First-principles data

UHSe (P-6m2)
functional: DFT-r2SCAN
largest atomic magnetic moment: 2.26 Bohr magnetons
net magnetization: 0.64 T
energy change from FM to the most stable non-FM ordering: 26 meV per magnetic atom

Sn$_9$Ni$_5$Fe$_4$ (Cmmm)
functional: DFT-r2SCAN
largest atomic magnetic moment: 2.54 Bohr magnetons
net magnetization: 0.00 T
magnitude of the spin polarization at the Fermi level: 0.00 %
energy change from FM to the most stable non-FM ordering: -127 meV per magnetic atom

WMnSiS$_6$ (P1)
functional: r²SCAN+rVV10
largest atomic magnetic moment: 2.87 Bohr magnetons
net magnetization: 0.00 T
magnitude of the spin polarization at the Fermi level: 0.00 %
energy change from FM to the most stable non-FM ordering: -233 meV per magnetic atom

Ir$_3$Cr (I4/mmm)
functional: DFT-r2SCAN
largest atomic magnetic moment: 2.47 Bohr magnetons
net magnetization: 0.00 T
magnitude of the spin polarization at the Fermi level: 0.00 %
energy change from FM to the most stable non-FM ordering: -84 meV per magnetic atom